compound; space group; theory; bulk modulus [GPa]
trigonal MgSnTe₂; P3m1, no. 156; r2SCAN+rVV10; 36
triclinic BaCrP₂O₇; P1̄, no. 2; r2SCAN+U; 57